Calculated properties

orthorhombic WRuN [Imma, #74] / HSE / computed E_gap: 0.00 eV